Simulation summary

r²SCAN-L predicts that PtIrCu2Al2 [Fmm2, No. 42] has a unit cell volume of 354.3 Å³ and a number of formula units Z of 4.
PBEsol gives Co4NiSi10 [R-3m] a unit cell volume (hexagonal axes) of 565.0 Å³ and a number of atoms in the cell of 45.